First-principles data

NiGeO3 in R-3, #148 by r2SCAN+U → energy above hull 25 meV/atom, density 6.18 g/cm³
BaYGaS4 in P21/m, #11 by r2SCAN+rVV10 → energy above hull 58 meV/atom, cohesive energy 5.03 eV/atom, density 4.11 g/cm³